Ba1 O9 Si4 in P321 was studied in r2SCAN shifted to the HSE06 gap, where its n∞ equals 1.66, its ε∞ equals 2.77, its refractive index at 589 nm equals 1.68, its birefringence Δn at long wavelengths equals 0.023, its Δn(589 nm) equals 0.024 and its Abbe number (νd) equals 81.
Within r2SCAN shifted to the HSE06 gap, Nd5 O12 Tc2 in C2/m is found to have a n∞ of 2.47, an ε∞ of 6.12, a refractive index at 589 nm of 2.20, a birefringence Δn at long wavelengths of 0.770, a Δn(589 nm) of 0.298 and a threshold energy for direct absorption of 1 per micrometer of 1.24 eV.
C22H24CuN4O4 in P-1 was studied in r2SCAN+rVV10 shifted to the HSE06 gap, where its n∞ equals 1.71, its ε∞ equals 2.91, its refractive index at 589 nm equals 1.74, its birefringence Δn at long wavelengths equals 0.284, its Δn(589 nm) equals 0.310 and its Abbe number (νd) equals 32.
Within r2SCAN shifted to the HSE06 gap, TmPaGe2O8 in I-4m2 is found to have a n∞ of 1.92, an ε∞ of 3.70, a refractive index at 589 nm of 1.96, a birefringence Δn at long wavelengths of 0.079, a Δn(589 nm) of 0.085 and an Abbe number (νd) of 35.